DFT results

Sc5Pt2Sb [I4/mcm] was studied in r²SCAN, where its unit cell volume (32 atoms) equals 675.2 Å³.

Within GGA-PBEsol, CsRbTiF6 [P3m1] is found to have a cell volume of 155.3 Å³ and a number of atoms in the cell of 9.

Within r²SCAN, monoclinic CaV2O6 [C2/m] is found to have a cell volume of 255.1 Å³ and a number of atoms in the cell of 18.

Within GGA-PBEsol, tetragonal CaNi2Ge2 [I4/mmm] is found to have a unit cell volume of 161.1 Å³, a number of formula units Z of 2 and a volume per atom of 16.11 Å³.

Within r²SCAN, Cr2AlC MAX phase [P63/mmc] is found to have a unit cell volume (Z = 2) of 90.16 Å³.

Within MACE-MPA-0 (machine-learned potential), monoclinic Y6Si3TeS2 [C2/m] is found to have a volume of the conventional unit cell (24 atoms) of 587.3 Å³ and a volume per atom of 24.47 Å³.

monoclinic Sr2FeTaO6 [P2_1/c] was studied in r²SCAN (remark: not the ground state), where its unit cell volume equals 250.3 Å³ and its number of atoms in the cell equals 20.

hexagonal Cd3SeTe2 [P6_3mc] was studied in WC, where its conventional cell volume equals 384.4 Å³ and its number of atoms in the cell equals 12.

Within MACE-MPA-0 (machine-learned potential), rhombohedral CsOsBr6 [R-3m] is found to have a cell volume (hexagonal axes) of 941.7 Å³, a number of formula units Z of 3 and a volume per atom of 39.24 Å³.

orthorhombic CoPt5Ni6 [Immm] was studied in PET-OMat-S (machine-learned potential), where its cell volume V (Z = 2) equals 311.0 Å³.

Within GGA-PBE, orthorhombic Au4PbGeP4 [Amm2] is found to have a volume of the unit cell (20 atoms) of 418.5 Å³.

YIn2AlN4 [Cmmm] was studied in LDA, where its cell volume V equals 186.3 Å³ and its number of formula units Z equals 2.

trigonal MgCd2As2 [P-3m1] was studied in r²SCAN+rVV10, where its volume of the conventional unit cell equals 109.9 Å³, its number of atoms in the cell equals 5 and its volume per atom equals 21.98 Å³.

LiCu24Al7 [Imm2] was studied in r²SCAN, where its volume of the conventional unit cell (Z = 2) equals 768.0 Å³.

Within GAM, monoclinic HfAu4Hg [C2/m] is found to have a unit cell volume of 237.6 Å³, a number of atoms in the cell of 12 and a volume per atom of 19.80 Å³.

Within TPSS, rhombohedral Sr2AuP [R-3m] is found to have a conventional cell volume (hexagonal axes) of 381.2 Å³, a number of formula units Z of 3 and a volume per atom of 31.77 Å³.